Computed values

ferroelectric LiNbO3 (R3c) by r2SCAN => energy above hull 0.0 meV/atom, cohesive energy 6.10 eV/atom, density 4.64 g/cm³; vs lab value: density = 4.64 g/cm³ (trigonal, X-ray density)
Sc2AsS (P63/mmc) by r2SCAN => colour CIELAB (L*) 60, colour CIELAB (a*) -1, colour CIELAB (b*) 0.00, colour CIELAB (C*) 1
CuMo<sub>2</sub>SbO<sub>8</sub> (C2/c), electron carriers by r2SCAN + spin-orbit coupling (remark: The undoped crystal's own electrons and holes change the coefficient by 10 μV/K or more up to 10¹⁸ per cm³ at 600 K and up to 10²⁰ at 900 K, and the second set's often at heavier doping and lower temperature too. Those values hang on the gap, and on giving electrons and holes the same relaxation time. r2SCAN usually makes a gap too narrow. HSE06 gives these bands a gap of 1.51 eV) => Seebeck coefficient at 900 K (doping 1e+18 per cm³) -385 μV/K, Seebeck coefficient at 900 K (doping 1e+19 per cm³) -409 μV/K, Seebeck coefficient at 900 K (doping 1e+20 per cm³) -381 μV/K, Seebeck coefficient at 900 K (doping 1e+21 per cm³) -197 μV/K
ordered In<sub>0.5</sub>Al<sub>0.5</sub>N (P3m1), under uniaxial strain of -1.5% in the [0001] direction by HSE06 => computed band gap 1.86 eV; vs lab value: In0.5Al0.5N (alloy, wurtzite, P63mc): optical gap = 2.56 eV (film, sputtered on sapphire, degenerate n-type 10^20-10^21 cm-3, Burstein-Moss shifted)
K2CoSi3O8 (P1) by r2SCAN+U shifted to the HSE06 gap => onset of direct absorption at 1 per μm 4.81 eV, computed onset above band gap 0.43 eV, onset of direct absorption at 10 per μm 6.70 eV, direct absorption at 589 nm 0.00 per μm, efficiency of an ideal solar cell 0.5 μm thick by direct absorption 0.0 %
CaMn6SiO12 (I41/acd) by r2SCAN+U => Curie temperature 191 K, mean field temperature 275 K, Curie Weiss temperature 273 K, magnon bandwidth 61 meV, spin wave stiffness 60 meV Å², exchange stiffness 2.7 pJ/m
TaMo<sub>3</sub>Se<sub>6</sub>Te<sub>2</sub> (Cm), under uniaxial strain of -2% in the [100] direction by HSE06+D3(BJ) => density of states within about 0.4 eV of the Fermi level 0.268 states/eV per atom
film of cubic ZnS(110) on pyrochlore La<sub>2</sub>Zr<sub>2</sub>O<sub>7</sub>(110) by r2SCAN+rVV10 => work of separation 0.77 J/m², shortest distance across 1.97 Å, interface dipole 1.63 eV
Ta<sub>5</sub>GaSn<sub>2</sub> (I4/mcm) by r2SCAN => field gradient Vzz (Ga) 4.53 ×10²¹ V/m², field gradient's asymmetry (Ga) 0.00, quadrupole coupling size (Ga) 18.8 MHz, highest NQR line (Ga) 9.38 MHz, field gradient Vzz (Sn) 12.3 ×10²¹ V/m², field gradient's asymmetry (Sn) 0.10
Sr<sub>2</sub>SnSb<sub>4</sub> (P-4m2) by r2SCAN+rVV10 => mean Bader charge (Sr) 1.38 e, mean Bader charge (Sn) 0.26 e, mean Bader charge (Sb) -0.76 e
Li<sub>2</sub>GeSe<sub>3</sub> (Cc) by r2SCAN => energy above hull 1 meV/atom, cohesive energy 3.34 eV/atom, density 3.78 g/cm³
Sr2Ir5B4 (Fmmm) by r2SCAN => field gradient Vzz (Sr) -8.30 ×10²¹ V/m², field gradient's asymmetry (Sr) 1, quadrupole coupling size (Sr) 61.2 MHz, highest NQR line (Sr) 9.33 MHz, field gradient Vzz (B) 0.80 ×10²¹ V/m², field gradient's asymmetry (B) 0.70